DFT results

Crystal	Symmetry	Theory	Cell volume (Z = 1) [Å³]
LaLu₂Cu	P4mm	PBEsol	100.5